Simulation summary

compound, symmetry, functional, result
K₆AtCl₅, C2/m, r²SCAN shifted to the HSE06 gap + spin-orbit coupling, refractive index extrapolated to infinite wavelength 1.61; electronic part of the relative permittivity (εel) 2.59; real part of the complex refractive index at 589 nm 1.64; long-wavelength Δn 0.002; Δn(589 nm) 0.002; Abbe's number 34
NH4(HF)3F, R3c, r²SCAN+rVV10 shifted to the HSE06 gap, refractive index extrapolated to infinite wavelength 1.35; electronic part of the relative permittivity (εel) 1.81; real part of the complex refractive index at 589 nm 1.35; long-wavelength Δn 0.039; Δn(589 nm) 0.039; Abbe's number 130
YPuO5, C2/c, r²SCAN shifted to the HSE06 gap, refractive index extrapolated to infinite wavelength 2.22; electronic part of the relative permittivity (εel) 4.91; real part of the complex refractive index at 589 nm 2.35; long-wavelength Δn 0.216; Δn(589 nm) 0.238; Abbe's number 10
silver osmium chloride (AgOsCl₅), C2/c, r²SCAN+rVV10 shifted to the HSE06 gap, refractive index extrapolated to infinite wavelength 2.37; electronic part of the relative permittivity (εel) 5.60; real part of the complex refractive index at 589 nm 2.55; long-wavelength Δn 0.123; Δn(589 nm) 0.546; lowest photon energy with direct absorption coefficient α_dir ≥ 1 μm⁻¹ 1.80 eV
Rb₂HfSeS₂, Cmcm, r²SCAN+rVV10 shifted to the HSE06 gap, refractive index extrapolated to infinite wavelength 2.12; electronic part of the relative permittivity (εel) 4.47; real part of the complex refractive index at 589 nm 2.25; long-wavelength Δn 0.133; Δn(589 nm) 0.229; lowest photon energy with direct absorption coefficient α_dir ≥ 1 μm⁻¹ 2.74 eV
AgSe₂Cl, P2₁/c, r²SCAN+rVV10 shifted to the HSE06 gap, refractive index extrapolated to infinite wavelength 2.62; electronic part of the relative permittivity (εel) 6.84; real part of the complex refractive index at 589 nm 2.94; long-wavelength Δn 0.127; Δn(589 nm) 0.197; lowest photon energy with direct absorption coefficient α_dir ≥ 1 μm⁻¹ 2.50 eV
Cs₂SeBr₄, I4/mmm, r²SCAN+rVV10 shifted to the HSE06 gap, refractive index extrapolated to infinite wavelength 1.93; electronic part of the relative permittivity (εel) 3.73; real part of the complex refractive index at 589 nm 2.03; long-wavelength Δn 0.437; Δn(589 nm) 0.545; Abbe's number 12
cesium thallium lanthanum bromide (CsTl₂LaBr₆), R3, r²SCAN shifted to the HSE06 gap + spin-orbit coupling, refractive index extrapolated to infinite wavelength 1.84; electronic part of the relative permittivity (εel) 3.38; real part of the complex refractive index at 589 nm 1.89; long-wavelength Δn 0.024; Δn(589 nm) 0.028; Abbe's number 23
thallium europium molybdenum oxide (TlEuMo₂O₈), Pbcn, r²SCAN shifted to the HSE06 gap, refractive index extrapolated to infinite wavelength 1.99; electronic part of the relative permittivity (εel) 3.98; real part of the complex refractive index at 589 nm 2.06; long-wavelength Δn 0.014; Δn(589 nm) 0.009; lowest photon energy with direct absorption coefficient α_dir ≥ 1 μm⁻¹ 2.71 eV
SrB₂S₄, Cccm, r²SCAN shifted to the HSE06 gap, refractive index extrapolated to infinite wavelength 2.16; electronic part of the relative permittivity (εel) 4.67; real part of the complex refractive index at 589 nm 2.22; long-wavelength Δn 0.138; Δn(589 nm) 0.153; Abbe's number 27